Calculated properties

Compound, Space group, Theory, Cross-section at the first peak of the N K edge by the Bethe-Salpeter equation [Mb]
(NH3OH)N5·2H2O, "P21/c, no. 14", the Bethe-Salpeter equation for an X-ray absorption spectrum (on r2SCAN's bands), 5.83